V on Ti's site in TiGeO4 in Cmmm was studied in r²SCAN with HSE06 band edges, where its trap level E_t − E_v (+1/0) equals 1.70 eV, its trap depth E_c − E_t (+1/0) equals 1.19 eV, its trap level E_t − E_v (0/-1) equals 2.39 eV and its trap depth E_c − E_t (0/-1) equals 0.50 eV.
The point defect V_Ge in hexagonal Dy3CuGeSe7 in P6_3 was studied in r²SCAN with HSE06 band edges (remark: further charges may be stable; 4f levels left out), where its trap level E_t − E_v (+2/+1) equals 0.65 eV, its trap depth E_c − E_t (+2/+1) equals 1.39 eV, its trap level E_t − E_v (-2/-4) equals 1.38 eV and its trap depth E_c − E_t (-2/-4) equals 0.66 eV.